zinc iron oxide (ZnFeO₂) (space group No. 33) by r²SCANh → cell volume V 191.8 Å³, number of atoms in the cell 16
Mg2Pd8Bi (space group Immm) by r2SCAN → unit cell volume 366.7 Å³, number of formula units Z 2